## CaMnPb in P4/nmm
WC results
remark: not the ground state
magnetic moment: 3.82 μB/formula unit